At the r²SCAN level, PbGe(BO₃)₂ (space group R3̄, no. 148) shows an EFG tensor eigenvalue Vzz for B of 2.77 ×10²¹ V/m², an electric field gradient asymmetry η at the boron nucleus of 0.00, an abs(CQ) for B of 2.72 MHz, a max. NQR freq. (B) of 1.36 MHz, an EFG tensor eigenvalue Vzz for O of -8.38 ×10²¹ V/m² and an electric field gradient asymmetry η at the oxygen nucleus of 0.99. At the r²SCAN level, CrBON (space group Pmc21) shows an EFG tensor eigenvalue Vzz for N of -1.14 ×10²¹ V/m², an electric field gradient asymmetry η at the nitrogen nucleus of 0.87, an abs(CQ) for N of 0.563 MHz and a max. NQR freq. (N) of 0.545 MHz. At the r²SCAN+U level, SrHfV2O8 (space group P-1) (temperature: 300) shows a lattice thermal conductivity along the c axis at 300 K (BTE, r2SCAN+U) of 1.92 W/m-K. According to LDA, lutetium nickel borocarbide (space group I4/mmm, no. 139) (+1.5% uniaxial strain along [001]) has a volume per atom of 10.0 Å^3/atom. At the r²SCAN+SOC level, Cs₂Pd₃(P₂O₇)₂ (space group Cmc2₁, no. 36) shows a valence-band spin splitting Δv of 7 meV, a linear spin-splitting coefficient for holes of 0.05 eV Å and a CB spin splitting of 5 meV. According to r²SCAN, the CaAuSi(011) surface (space group Imm2, no. 44) (terminated by Ca over Si) has a WF of 2.83 eV. According to r²SCAN, LaZn₂ (space group Imma, no. 74) has an EFG tensor eigenvalue Vzz for La of 7.53 ×10²¹ V/m², an electric field gradient asymmetry η at the lanthanum nucleus of 0.02, an abs(CQ) for La of 37.5 MHz, a max. NQR freq. (La) of 8.04 MHz, an EFG tensor eigenvalue Vzz for Zn of 1.62 ×10²¹ V/m² and an electric field gradient asymmetry η at the zinc nucleus of 0.38. At the r²SCAN level, Ti5Fe4Sb4 (space group R3m) shows a bandgap calculated with spin–orbit coupling (SOC) of 0.00 eV.